First-principles data

Task: estimate the r2SCAN, of the electrons alone result for Tl<sub>4</sub>InBrCl<sub>4</sub> in R-3m.
Answer: n<sub>max</sub> − n<sub>min</sub> 0.006 and index of refraction (n) 2.344

Task: estimate the r2SCAN, of the electrons alone, at long wavelengths result for WMoO<sub>6</sub> in P1.
Answer: n<sub>max</sub> − n<sub>min</sub> 0.360 and index of refraction (n) 2.347

Task: estimate the HSE06, of the electrons alone, at long wavelengths result for ThHgSbP in P3m1.
Answer: n<sub>max</sub> − n<sub>min</sub> 0.323 and index of refraction (n) 3.970

Q: What does HSE06, of the electrons alone, at long wavelengths give for Ba2LaTaO6 in C2/m?
A: The n<sub>max</sub> − n<sub>min</sub> is 0.016 and the index of refraction (n) is 2.020.

Task: estimate the r2SCAN, of the electrons alone, at long wavelengths result for Mo<sub>2</sub>O<sub>6</sub>·H<sub>2</sub>O in Cmc2<sub>1</sub>.
Answer: n<sub>max</sub> − n<sub>min</sub> 0.538 and index of refraction (n) 2.130

Task: estimate the r2SCAN, of the electrons alone, at long wavelengths result for AlPO<sub>4</sub> in C222<sub>1</sub>.
Answer: n<sub>max</sub> − n<sub>min</sub> 0.005 and index of refraction (n) 1.494
Experiment gives AlPO4 (berlinite, P3121) a refractive index of 1.524 (at 589 nm).

Q: What does r2SCAN, of the electrons alone, at long wavelengths give for NaSbP<sub>2</sub>Se<sub>6</sub> in P2<sub>1</sub>?
A: The n<sub>max</sub> − n<sub>min</sub> is 0.190 and the index of refraction (n) is 2.780.

Task: estimate the r2SCAN, of the electrons alone, at long wavelengths result for Li2HgSCl2 in Cmc21.
Answer: n<sub>max</sub> − n<sub>min</sub> 0.262 and index of refraction (n) 1.828

Task: estimate the HSE06, of the electrons alone, at long wavelengths result for Na2Pd(CN)4 in I41/a.
Answer: n<sub>max</sub> − n<sub>min</sub> 0.216 and index of refraction (n) 1.550

Q: What does r2SCAN, of the electrons alone, at long wavelengths give for ScOBr in Pmmn?
A: The n<sub>max</sub> − n<sub>min</sub> is 0.214 and the index of refraction (n) is 1.943.